Calculated properties

Sr₂Ti₃O₈ (space group C2/m) by r²SCAN => average volume per atom 12 A^3/atom
Pd₃In (space group Immm) by r2SCAN-L => average volume per atom 16 A^3/atom
Sc₂NiPd (space group P4/mmm) by rMS-RPBEl => average volume per atom 17 A^3/atom
Ba2GeTe2S2 (space group P21/m) by r2SCAN+rVV10 => average volume per atom 32 A^3/atom
PbLa₂Te₄ (space group C2/m) by r2SCAN+rVV10 => average volume per atom 40 A^3/atom
Y2In2S (space group R-3m) by SevenNet-l3i5 (machine-learned potential) => average volume per atom 26 A^3/atom
Ge2AsTe3 (space group Immm) by r2SCAN+rVV10 => average volume per atom 26 A^3/atom
VCrB2 (space group Amm2) by r²SCAN => average volume per atom 9 A^3/atom
SrMgCd₂Zn₂ (space group P3̄m1) by HSE03 => average volume per atom 24 A^3/atom
Si₄CGe₃ (space group P3m1) by MS1 => average volume per atom 18 A^3/atom
Mg2Zn2S3Te (space group R3m), +1.5% biaxial strain in the (0001) plane by TM => average volume per atom 23 A^3/atom
KNaCu2Se2 (space group P-3m1), -3% biaxial strain in the (0001) plane by PBEsol+D3(BJ) => average volume per atom 19 A^3/atom
CrW₂Mo₂O₁₅ (space group P1̄) by r2SCAN+rVV10 => average volume per atom 13 A^3/atom
In₄BiSb₃ (space group I4mm), under 1 GPa pressure by HSE06 => average volume per atom 29 A^3/atom
C₂₈H₃₄N₈O₈S₂ (space group P1̄) by r2SCAN+rVV10 => average volume per atom 9 A^3/atom
ordered Hf₀.₅Zr₀.₅O₂ (space group Pm) by HSEsol => average volume per atom 11 A^3/atom
Zr36TiAl17C18 (space group P-6m2) by r²SCAN => average volume per atom 17 A^3/atom
ScSbTe₃ (space group Pnma) by r2SCAN+D4 => average volume per atom 33 A^3/atom
Sr₃Ge₂O₇ (space group I4/mmm) by r²SCAN => average volume per atom 12 A^3/atom
SnSi₈C (space group R3m), ε_[112̄0] = -1.6%, uniaxial by PBEsol => average volume per atom 19 A^3/atom
CrPd₆Cu (space group P4/mmm) by r²SCAN => average volume per atom 14 A^3/atom
IrCuBe₂ (space group Fm3̄m) by r²SCAN => average volume per atom 10 A^3/atom
K₂Al₂SeS₃ (space group P1) by WC => average volume per atom 31 A^3/atom
ScCuSb (space group R3m) by r²SCAN => average volume per atom 20 A^3/atom